1. Al₃AgAs₂Te₂ [P-4m2]: r2SCAN+rVV10 gap slope with pressure -35.7 meV/GPa, computed gap slope with log volume 2.22 eV, computed least direct gap slope with log volume 1.90 eV, hydrostatic bulk modulus 62.2 GPa
2. Au2InAsSe4 [P1]: r2SCAN+rVV10 gap slope with pressure -307 meV/GPa, computed gap slope with log volume 5.58 eV, computed least direct gap slope with log volume 3.36 eV, hydrostatic bulk modulus 18.2 GPa
3. InOF [P41212]: DFT (r2SCAN) gap slope with pressure 39.7 meV/GPa, computed gap slope with log volume -5.00 eV, computed least direct gap slope with log volume -5.00 eV, hydrostatic bulk modulus 126 GPa
4. C₈H₆Br₂Cu₂N₄ [P2₁/c]: r2SCAN+rVV10 gap slope with pressure 12.7 meV/GPa, computed gap slope with log volume -0.25 eV, computed least direct gap slope with log volume -0.60 eV, hydrostatic bulk modulus 19.8 GPa